crystal	symmetry	functional	mean Sn–neighbor distance (6 nearest neighbors) [angstrom]
HfSnO4	C2/c	r2SCAN	2.083